According to hybrid DFT (HSE06), Al$_5$Cu$_2$NiIr$_2$ (#8) (on the lattice of Co2NiCu2Al5) has a computed band gap of 0.00 eV.

According to DFT (r2SCAN), MgBa$_3$Sb$_2$O$_9$ (#164) has a computed band gap of 1.50 eV.

At the DFT (r2SCAN) level, Zr2CoN (Cmcm) shows a density of 7.32 g/cm³, a formation energy with respect to competing phases of 176 meV atom⁻¹, an atomisation energy per atom of 6.18 eV atom⁻¹ and a DOS at the Fermi level of 0.53 per eV per atom.

At the r2SCAN+rVV10 level, PbCeAg2Br8 (P-1) shows a ΔH$_f$ of -1.10 eV atom⁻¹.

According to DFT (r2SCAN), RbH3Te (Pnnm) has a V$_{zz}$(Rb) of 1.00 ×10²¹ V/m², an EFG asymmetry parameter η at the Rb site of 0.24, a magnitude of the Rb quadrupole coupling constant of 3.22 MHz, a max. NQR freq. (Rb) of 1.62 MHz, a V$_{zz}$(Te) of 85.0 ×10²¹ V/m² and an EFG asymmetry parameter η at the Te site of 0.06.

At the DFT (r2SCAN) level, the (100) surface of orthorhombic Ca2Si (Pnma) (ending in Ca over Ca and 2 Si, from the bulk band edges) shows a CBM depth below vacuum of 1.83 eV.

At the r2SCAN+rVV10 level, C$_{12}$H$_{26}$Cl$_2$N$_2$O$_4$Pd (#2) shows a single-crystal elastic constant C24 of -1.6 GPa, a single-crystal elastic constant C25 of 1.4 GPa, a single-crystal elastic constant C26 of 0.6 GPa, a single-crystal elastic constant C34 of -2.0 GPa, a single-crystal elastic constant C35 of -3.8 GPa and a single-crystal elastic constant C36 of -0.1 GPa.

At the r2SCAN+U level, Ga$_2$Mn$_3$O$_8$ (#12) shows a single-crystal elastic constant C44 of 78.7 GPa, a single-crystal elastic constant C55 of 60.8 GPa, a single-crystal elastic constant C66 of 32.9 GPa, a single-crystal elastic constant C15 of 2.8 GPa, a single-crystal elastic constant C25 of -23.4 GPa and a single-crystal elastic constant C35 of -31.8 GPa.

At the r2SCAN+rVV10 level, Fm-3m Pd(110) on I4/m Ga2Te5(101) (remark: this method failed a lab check: work of separation) shows a work of separation of 2.74 J/m².

At the r2SCAN+rVV10 with HSE06 band edges level, Ag vacancy in Ag2CdSnSe2S2 (Fmm2) (in the growth that favours it most) shows an E$_f$(q = +1, E$_F$ = E$_{VBM}$) of 1.00 eV, an E$_f$(q = 0, E$_F$ = E$_{VBM}$) of 0.88 eV and an E$_f$(q = -1, E$_F$ = E$_{VBM}$) of 0.92 eV.

At the DFT (r2SCAN) level, Ga$_2$Ti$_6$N (#139) shows a largest sphere-integrated spin magnetisation of 0.32 μ_B.

At the r2SCAN+rVV10 shifted to the HSE06 gap level, La2ONAt (C2/m) shows a n(589 nm) at 28° from c of 2.37, an index of refraction at 56° to the a-axis for a wavelength of 589 nm of 2.45 and a b-axis refractive index at 589 nm of 2.56.

At the DFT-PBEsol level, VNbC2 (P-6m2) (on the lattice of TaNbC2) shows an intrinsic resistivity at 300 K of 33.2 micro-ohm cm.

At the r2SCAN+rVV10 level, Nb(110) on ZrO2(−111) (baddeleyite structure) (remark: this method failed a lab check: a work of adhesion's change between two substrates) shows a work of separation of 2.00 J/m², an adhesion energy W$_{ad}$ (capped at twice the metal's surface energy) of 2.00 J/m² and an equilibrium contact angle of 101 deg.

At the DFT (r2SCAN) level, Hg$_2$NaF$_5$ (#63) shows an effective mass of electrons of 0.52 mₑ.

According to r2SCAN+rVV10, the tetragonal CdSiAs$_2$(110)/tetragonal AgGaSe$_2$(110) heterojunction (remark: not checked against measurements) has a hole barrier from the film into the substrate of 0.29 eV and an electron barrier from the substrate into the film of 0.59 eV.